With r2SCAN+rVV10, we obtain for C8H13NO3S (space group P2_1, #4) a cell volume V (Z = 2) of 480.0 Å³ and a volume per atom of 9.230 Å³.